Simulation summary

Compound  Space group  System  Method  Highest power factor over relaxation time (300 K) [×10¹⁰ W/(m K² s)]  Highest power factor over relaxation time (600 K) [×10¹⁰ W/(m K² s)]  Highest power factor over relaxation time (900 K) [×10¹⁰ W/(m K² s)]
Ge3O9Sb2  P63/m  electrons  HSE06 + spin-orbit coupling  10  21  29